r²SCAN run on AgAu2Zn6 (C2/m) finished: Ag 4d orbital occupancy per atom = 9.9, barycentre of the filled part of the Ag 4d band referenced to the Fermi energy = -5.32 eV, Au 5d orbital occupancy per atom = 9.8, barycentre of the filled part of the Au 5d band referenced to the Fermi energy = -5.01 eV, Zn 3d orbital occupancy per atom = 10, barycentre of the filled part of the Zn 3d band referenced to the Fermi energy = -7.55 eV
r²SCAN run on Ba5Sr7 (Pmm2, no. 25) finished: Ba 5p orbital occupancy per atom = 6.0, barycentre of the filled part of the Ba 5p band referenced to the Fermi energy = -14.68 eV